Calculated properties

formula & space group & theory & remark & result \\
\hline
tetragonal KMnF$_{3}$ & P4/mmm, No. 123 & GGA-PBEsol & - & unit cell volume 72.81 Å³; number of atoms in the cell 5 \\
tetragonal SmZn$_{2}$Al$_{2}$ & I4/mmm, No. 139 & SevenNet-l3i5 (machine-learned potential) & not the ground state & cell volume V 190.4 Å³; number of atoms in the cell 10 \\
UMn2BiN & P21/m & r2SCAN+rVV10 & - & unit cell volume (10 atoms) 188.0 Å³ \\
rhombohedral GeSi$_{5}$C$_{2}$ & R3m, No. 160 & PET-MAD-S 1.6 (machine-learned potential) & - & cell volume V (hexagonal axes) 360.0 Å³; number of formula units Z 3 \\
SnPtS4 & P3m1 & PBE+D3(BJ) & - & unit cell volume (Z = 2) 245.5 Å³; volume per atom 20.46 Å³ \\
rhombohedral YScO$_{3}$ & R3c, No. 161 & LDA & - & cell volume (hexagonal axes, 30 atoms) 367.1 Å³ \\
α-CuAlBr$_{4}$ & P$\bar{4}$2c, No. 112 & HSE & - & cell volume V (12 atoms) 375.4 Å³ \\
t-LiMnO$_{2}$ & - & r²SCAN & - & unit cell volume 293.1 Å³; number of formula units Z 8; volume per atom 9.160 Å³ \\